## PbSr3Te4 [Pm-3m]
DFT (PBEsol) results
mean clamped-ion dielectric constant: 9.208
n_avg (long-wavelength limit, mean over directions): 3.034
n_e − n_o: 0.000

## Al2NP [Pmc21]
DFT (PBEsol) results
remark: doubtful
mean clamped-ion dielectric constant: 7.907
direction-averaged lattice contribution to the thermal conductivity at room temperature: 49.30 W/(m K)
direction-averaged lattice contribution to the thermal conductivity at room temperature with every element isotopically pure: 49.31 W/(m K)
n_avg (long-wavelength limit, mean over directions): 2.812

## TaLi2SbO6 [R-3]
DFT (PBE) results
mean clamped-ion dielectric constant: 4.652
n_avg (long-wavelength limit, mean over directions): 2.157
n_e − n_o: 0.083

## NbTaNa2O6 [R-3]
DFT (PBEsol) results
mean clamped-ion dielectric constant: 5.753
n_avg (long-wavelength limit, mean over directions): 2.398
n_e − n_o: 0.026

## marcasite-type OsP2 [Pnnm]
DFT (PBEsol) results
remark: doubtful
mean clamped-ion dielectric constant: 17.97
n_avg (long-wavelength limit, mean over directions): 4.239

## cubic SrTiO3 [Pm-3m]
DFT (PBEsol) results
mean clamped-ion dielectric constant: 6.357
n_avg (long-wavelength limit, mean over directions): 2.521
n_e − n_o: 0.000
experimental value: electronic permittivity 5.2 (perovskite), refractive index 2.49 (average index, visible); SrTiO3 (phase not stated): size of the birefringence 0.001 (single crystal, 99% 18O-substituted, ferroelectric, approximate low-temperature maximum, zero field, rotating analyzer)

## In2MgGeN4 [I-4]
DFT (PBEsol) results
remark: doubtful
mean clamped-ion dielectric constant: 6.979
direction-averaged lattice contribution to the thermal conductivity at room temperature: 41.81 W/(m K)
300 K lattice thermal conductivity (LTC) transverse to the c axis: 41.94 W/(m K)
lattice thermal conductivity in the c direction at room temperature: 41.54 W/(m K)
direction-averaged lattice contribution to the thermal conductivity at room temperature with every element isotopically pure: 42.73 W/(m K)
n_avg (long-wavelength limit, mean over directions): 2.642

## TiO2 [P42/nmc]
DFT (PBE) results
mean clamped-ion dielectric constant: 7.860
n_avg (long-wavelength limit, mean over directions): 2.804
n_e − n_o: -0.481
experimental value: TiO2 (anatase, I41/amd): refractive index 2.55 (in air); TiO2 (rutile, P42/mnm): electronic permittivity 7 (single crystal, direction not clearly stated), size of the birefringence 0.287 (mean value)

## half-Heusler NiHfSi
DFT (PBEsol) results
remark: doubtful
mean clamped-ion dielectric constant: 19.63
direction-averaged lattice contribution to the thermal conductivity at room temperature: 32.02 W/(m K)
direction-averaged lattice contribution to the thermal conductivity at room temperature with every element isotopically pure: 32.53 W/(m K)
n_avg (long-wavelength limit, mean over directions): 4.431

## GaBPSb [P3m1]
DFT (PBEsol) results
remark: doubtful
mean clamped-ion dielectric constant: 11.45
n_avg (long-wavelength limit, mean over directions): 3.383

## NiTiSi [F-43m]
DFT (PBEsol) results
remark: doubtful
mean clamped-ion dielectric constant: 21.30
direction-averaged lattice contribution to the thermal conductivity at room temperature: 36.75 W/(m K)
direction-averaged lattice contribution to the thermal conductivity at room temperature with every element isotopically pure: 42.05 W/(m K)
n_avg (long-wavelength limit, mean over directions): 4.615

## Pb2SSe [P3m1]
DFT (PBEsol) results
remark: doubtful
mean clamped-ion dielectric constant: 10.83
n_avg (long-wavelength limit, mean over directions): 3.291

## HfSiC2 [P3m1], -1.5% (11-20) biaxial strain, out-of-plane dimension fixed
DFT (PBE) results
remark: doubtful
mean clamped-ion dielectric constant: 13.67
n_avg (long-wavelength limit, mean over directions): 3.697

## α-AlF3 [R-3c]
DFT (PBE) results
mean clamped-ion dielectric constant: 1.933
n_avg (long-wavelength limit, mean over directions): 1.390
n_e − n_o: 0.001
experimental value: refractive index 1.38 (at 589 nm)

## Al4SbAs3 [P-43m]
DFT (PBEsol) results
remark: doubtful
mean clamped-ion dielectric constant: 10.57
n_avg (long-wavelength limit, mean over directions): 3.252

## Fe4Nb4SbAs3 [P-43m]
DFT (PBEsol) results
remark: doubtful
mean clamped-ion dielectric constant: 23.34
n_avg (long-wavelength limit, mean over directions): 4.831

## Cs4H3F [Pm-3m]
DFT (PBEsol) results
mean clamped-ion dielectric constant: 3.130
n_avg (long-wavelength limit, mean over directions): 1.769
n_e − n_o: 0.000

## Zn4SeS3 [P-43m]
DFT-LDA results
mean clamped-ion dielectric constant: 6.435
n_avg (long-wavelength limit, mean over directions): 2.537
n_e − n_o: 0.000

## GaB5P6 [P31m]
DFT (PBE) results
remark: doubtful
mean clamped-ion dielectric constant: 9.820

## BaPb3Se4 [Pm-3m]
DFT (PBE) results
remark: doubtful
mean clamped-ion dielectric constant: 14.53
n_avg (long-wavelength limit, mean over directions): 3.811